| formula | space group | theory | result |
|---|---|---|---|
| monoclinic Ba5Se2S2Te | Cm | DFT-r2SCAN | unit-cell volume 734.3 Å³; number of formula units Z 2 |
| VCr | Pm-3m | DFT-r2SCAN | unit-cell volume (2 atoms) 25.50 Å³ |